DFT results

When anti-NiAs-type NbN is calculated with r²SCAN, the unit-cell volume is 42.62 Å³ and the number of formula units Z is 2.
When LaYSc2Zn2In2 (P-4m2) is calculated with r²SCAN, the unit cell volume is 191.9 Å³, the number of formula units Z is 1 and the volume per atom is 23.98 Å³.
When Zr10AlGaSi6 (P-31m) is calculated with PET-MAD-S 1.6 (machine-learned potential), the unit cell volume (18 atoms) is 333.4 Å³.
When Mg2NiRh5B2 (P4/mbm) is calculated with r²SCAN, the conventional cell volume is 249.0 Å³, the number of atoms in the cell is 20 and the volume per atom is 12.45 Å³.